## Y₅Mg₄In₁₇Sn₄N₃₀ (No. 143)
DFT-r2SCAN results
conventional cell volume: 931.2 Å³
number of formula units Z: 1

## Sc₁₂Co₆Ge (No. 204)
DFT-r2SCAN results
volume of the unit cell: 707.2 Å³
number of atoms in the cell: 38

## W₂N₃ (No. 182)
DFT-r2SCAN results
cell volume (20 atoms): 215.6 Å³

## InGeScTe3 (C2)
MACE-MPA-0 (machine-learned potential) results
remark: doubtful: it relaxed to a cell whose proportions differ from the given one's by over 8%
volume of the unit cell: 373.5 Å³
number of formula units Z: 2
volume per atom: 31.13 Å³